Simulation summary

Within r2SCAN+rVV10, Ba<sub>3</sub>NbP<sub>3</sub>O in Pnma is found to have a quadrupole coupling size (O) of 0.314 MHz and a highest NQR line (O) of 0.089 MHz.